Computed values

Tb-Ag-Ga compound TbAgGa2 [Pnma], (001) facet | DFT (r2SCAN) | work function: 3.49 eV
La-Tm-Ru compound La3Tm2Ru2 [C2/c], (110) facet | DFT (r2SCAN) | work function: 2.60 eV
tantalum molybdenum vanadium carbide (Ta4MoVC6) [C2/m], (100) facet, t_film = 9.3 Å | DFT-PBEsol | work function: 4.20 eV
Nd-Au-In compound NdAuIn [P-62m], (11-21) facet, outermost layer 2 Au, subsurface 2 Nd | DFT (r2SCAN) | work function: 3.43 eV
S3Sc6Se2 (001) [C2/m], outermost layer 3 Sc, subsurface 3 S | DFT (r2SCAN) | work function: 4.05 eV
cerium osmium boride (CeOs4B4) [P42/n], (100) facet, outermost layer a half layer of Ce, subsurface Os | DFT (r2SCAN) | work function: 3.36 eV
Ca-Mg-In compound Ca5MgIn6 [Immm], (001) facet, outermost layer Ca, subsurface CaIn2 | DFT (r2SCAN) | work function: 3.28 eV
Mn3Pt [P63/mmc], (10-11) surface | DFT (r2SCAN) | work function: 4.00 eV
BrIn8S11, free-standing 2D crystal | DFT (r2SCAN) (remark: doubtful) | work function: 4.25 eV
Ca2Ir2Ge [C2/c], (110) surface, ending in Ca over Ir | DFT (r2SCAN) | work function: 2.75 eV
gadolinium boride (GdB6) [Pm-3m], (100) facet, outermost layer Gd, subsurface B | DFT (r2SCAN) | work function: 2.48 eV [lab value: GdB6 (Pm-3m): work function = 2.55 eV]
La4CoSn [C2/m], (110) surface | DFT (r2SCAN) | work function: 3.07 eV